DFT results

According to DFT (r2SCAN), Dy3Cu4Ge4 (dysprosium copper germanide) (Immm) has a highest phonon energy of 30 meV.
At the DFT (r2SCAN) level, Sc4AsP3 (Cmmm) shows a highest phonon energy of 45 meV.
According to PBEsol + SOC, Lu4Ir7Ge6 (lutetium iridium germanide) (Im-3m) has a highest phonon energy of 33 meV.
According to PBEsol + SOC, Pt2CuAl intermetallic (P4/mmm) has a highest phonon energy of 43 meV.
At the DFT (r2SCAN) level, MgNb3Ru4 intermetallic (I4/mmm) shows a highest phonon energy of 42 meV.
At the DFT (r2SCAN) level, A15 Nb3Pt (Pm-3n) shows a highest phonon energy of 35 meV.